We ran r2SCAN+SOC on holes in cubic scandium oxide and found that its Seebeck coefficient at 300 K (doping 1e+18 per cm³) is 759 μV/K, its Seebeck coefficient at 300 K (doping 1e+19 per cm³) is 561 μV/K, its Seebeck coefficient at 300 K (doping 1e+20 per cm³) is 363 μV/K and its Seebeck coefficient at 300 K (doping 1e+21 per cm³) is 168 μV/K.
When holes in orthorhombic AsCa3N is calculated with r2SCAN+SOC, the Seebeck coefficient at 300 K (doping 1e+18 per cm³) is 438 μV/K, the Seebeck coefficient at 300 K (doping 1e+19 per cm³) is 252 μV/K, the Seebeck coefficient at 300 K (doping 1e+20 per cm³) is 111 μV/K and the Seebeck coefficient at 300 K (doping 1e+21 per cm³) is 37 μV/K.
When holes in orthorhombic CdNa2Sb2Yb [#26] is calculated with r2SCAN+SOC (remark: The undoped crystal's own electrons and holes change the coefficient by 10 μV/K or more up to 10²¹ per cm³ at 300 K, up to 10²¹ at 600 K and up to 10²¹ at 900 K, and the second set's often at heavier doping and lower temperature too. Those values, of which some even have their sign reversed, hang on the overlap, and on giving electrons and holes the same relaxation time. r2SCAN can close a real gap. HSE06 gives these bands a gap of 0.68 eV; The holes are so heavy that they may hop rather than move in bands, which the calculation assumes), the Seebeck coefficient at 300 K (doping 1e+18 per cm³) is -122 μV/K, the Seebeck coefficient at 300 K (doping 1e+19 per cm³) is -122 μV/K, the Seebeck coefficient at 300 K (doping 1e+20 per cm³) is -127 μV/K and the Seebeck coefficient at 300 K (doping 1e+21 per cm³) is -126 μV/K.
When holes in triclinic PS2ScSe2 [#2] is calculated with HSE06+SOC, the Seebeck coefficient at 300 K (doping 1e+18 per cm³) is 623 μV/K, the Seebeck coefficient at 300 K (doping 1e+19 per cm³) is 426 μV/K, the Seebeck coefficient at 300 K (doping 1e+20 per cm³) is 234 μV/K and the Seebeck coefficient at 300 K (doping 1e+21 per cm³) is 83 μV/K.
When electrons in triclinic aluminum vanadate [#2] is calculated with HSE06+SOC (remark: The electrons are so heavy that they may hop rather than move in bands, which the calculation assumes), the Seebeck coefficient at 300 K (doping 1e+18 per cm³) is -799 μV/K, the Seebeck coefficient at 300 K (doping 1e+19 per cm³) is -601 μV/K, the Seebeck coefficient at 300 K (doping 1e+20 per cm³) is -402 μV/K and the Seebeck coefficient at 300 K (doping 1e+21 per cm³) is -206 μV/K.
We ran r2SCAN+SOC on electrons in tetragonal Ni4Sb4Ti3 [#121] (remark: The undoped crystal's own electrons and holes change the coefficient by 10 μV/K or more up to 10¹⁸ per cm³ at 600 K and up to 10¹⁹ at 900 K, and the second set's often at heavier doping and lower temperature too. Those values hang on the gap, and on giving electrons and holes the same relaxation time. HSE06 gives these bands a gap of 0.81 eV) and found that its Seebeck coefficient at 300 K (doping 1e+18 per cm³) is -587 μV/K, its Seebeck coefficient at 300 K (doping 1e+19 per cm³) is -390 μV/K, its Seebeck coefficient at 300 K (doping 1e+20 per cm³) is -205 μV/K and its Seebeck coefficient at 300 K (doping 1e+21 per cm³) is -69 μV/K.
We ran HSE06+SOC on holes in orthorhombic AgInS4Te [#74] and found that its Seebeck coefficient at 300 K (doping 1e+18 per cm³) is 698 μV/K, its Seebeck coefficient at 300 K (doping 1e+19 per cm³) is 500 μV/K, its Seebeck coefficient at 300 K (doping 1e+20 per cm³) is 302 μV/K and its Seebeck coefficient at 300 K (doping 1e+21 per cm³) is 112 μV/K.
When holes in monoclinic La2O6PdZn [#14] is calculated with r2SCAN+SOC, the Seebeck coefficient at 300 K (doping 1e+18 per cm³) is 649 μV/K, the Seebeck coefficient at 300 K (doping 1e+19 per cm³) is 452 μV/K, the Seebeck coefficient at 300 K (doping 1e+20 per cm³) is 264 μV/K and the Seebeck coefficient at 300 K (doping 1e+21 per cm³) is 125 μV/K.
When holes in monoclinic Bi2InO6Y [#14] is calculated with HSE06+SOC, the Seebeck coefficient at 300 K (doping 1e+18 per cm³) is 738 μV/K, the Seebeck coefficient at 300 K (doping 1e+19 per cm³) is 540 μV/K, the Seebeck coefficient at 300 K (doping 1e+20 per cm³) is 343 μV/K and the Seebeck coefficient at 300 K (doping 1e+21 per cm³) is 156 μV/K.
We ran HSE06+SOC on electrons in tetragonal AgBa2O6Sb [#87] and found that its Seebeck coefficient at 300 K (doping 1e+18 per cm³) is -729 μV/K, its Seebeck coefficient at 300 K (doping 1e+19 per cm³) is -531 μV/K, its Seebeck coefficient at 300 K (doping 1e+20 per cm³) is -333 μV/K and its Seebeck coefficient at 300 K (doping 1e+21 per cm³) is -147 μV/K.
We ran HSE06+SOC on electrons in rhombohedral ordered Bi2Te1.5S1.5 [#160] and found that its Seebeck coefficient at 300 K (doping 1e+19 per cm³) is -99 μV/K and its Seebeck coefficient at 300 K (doping 1e+20 per cm³) is -43 μV/K.
When holes in LiNO3 [R-3c] is calculated with HSE06+SOC, the Seebeck coefficient at 300 K (doping 1e+18 per cm³) is 852 μV/K, the Seebeck coefficient at 300 K (doping 1e+19 per cm³) is 653 μV/K, the Seebeck coefficient at 300 K (doping 1e+20 per cm³) is 455 μV/K and the Seebeck coefficient at 300 K (doping 1e+21 per cm³) is 256 μV/K.
When electrons in tetragonal As4BeSi2Zn [#82] is calculated with HSE06+SOC, the Seebeck coefficient at 300 K (doping 1e+18 per cm³) is -499 μV/K, the Seebeck coefficient at 300 K (doping 1e+19 per cm³) is -303 μV/K, the Seebeck coefficient at 300 K (doping 1e+20 per cm³) is -127 μV/K and the Seebeck coefficient at 300 K (doping 1e+21 per cm³) is -37 μV/K.
We ran HSE06+SOC on electrons in tetragonal silver indium selenide and found that its Seebeck coefficient at 300 K (doping 1e+18 per cm³) is -203 μV/K and its Seebeck coefficient at 300 K (doping 1e+19 per cm³) is -68 μV/K.
We ran HSE06+SOC on electrons in tetragonal SeSiTh [#139] and found that its Seebeck coefficient at 300 K (doping 1e+18 per cm³) is 22 μV/K, its Seebeck coefficient at 300 K (doping 1e+19 per cm³) is 22 μV/K and its Seebeck coefficient at 300 K (doping 1e+21 per cm³) is -52 μV/K.
We ran HSE06+SOC on holes in tetragonal Cd2Cl7Rb3 [#139] and found that its Seebeck coefficient at 300 K (doping 1e+18 per cm³) is 730 μV/K, its Seebeck coefficient at 300 K (doping 1e+19 per cm³) is 531 μV/K, its Seebeck coefficient at 300 K (doping 1e+20 per cm³) is 332 μV/K and its Seebeck coefficient at 300 K (doping 1e+21 per cm³) is 122 μV/K.